Computed values

crystal & space group & system & functional & remark & result \\
\hline
K$_2$Na$_2$Gd$_4$Nb$_2$O$_{13}$ & C2/c & - & DFT (r2SCAN) & - & hole effective mass along [010] 1.6 m₀; hole mass parallel to the c-axis 5.4 m₀ \\
zinc-blende BN & - & interstitial Ca (Ca$_\text{i}$) diffusion, q = +2 & RPA+ on r²SCAN's orbitals & In r2SCAN a form with the displaced host atom further from the guest, or the host further rearranged, lies up to 0.3 eV below the lowest compact form; this method missed its lab check & migration energy barrier for 3D percolation 2.07 eV \\
C$_9$H$_6$O & P2$_1$2$_1$2$_1$ & - & r²SCAN+rVV10 shifted to the HSE06 gap & - & calculated absorption threshold measured from the band-gap energy 0.15 eV; E$_{onset}$ (direct absorption, α = 10/μm) 3.75 eV; direct optical absorption coefficient α at λ = 589 nm 0.00 per μm; photovoltaic efficiency limit of a 0.5 μm film from direct optical transitions 1.5 % \\
Zr$_4$CoCuAs$_2$ & Pm & - & DFT (r2SCAN) & - & elastic stiffness C44 111 GPa; elastic stiffness C55 75.5 GPa; elastic stiffness C66 87.8 GPa; elastic stiffness C15 -12.3 GPa; elastic stiffness C25 6.3 GPa; elastic stiffness C35 -9.6 GPa \\
RbLuGeSe$_3$ & P2$_1$/m & - & r²SCAN+rVV10 & - & ΔE$_f$ -1.39 eV atom⁻¹ \\
CsAgFe$_2$Br$_8$ & P$\bar{3}$ & - & hybrid DFT (HSE06) & - & maximum absolute site-projected moment within Fe spheres 3.92 μB; maximum absolute site-projected moment within Br spheres 0.14 μB \\
Ru3Pd3Al5Ge & Cmm2 & - & DFT (r2SCAN) & - & volume per atom 13.7 A^3/atom \\
Au$_2$ZnGa$_2$ & P$\bar{3}$m1 & - & DFT (r2SCAN) & - & volume-normalized absorption cross section of a small nanosphere in water (400–700 nm) 8.9 μm²/μm³; volume-normalized absorption cross section of a small nanosphere in water (700–1350 nm) 4.6 μm²/μm³ \\